Calculated properties

[GGA-PBEsol] KBiCrO₃ in Imm2: volume of the conventional unit cell (12 atoms) = 176.0 Å³
[r2SCAN+D4] Sb₂AsSe₂ in C2/m: conventional cell volume (Z = 4) = 536.0 Å³, volume per atom = 26.80 Å³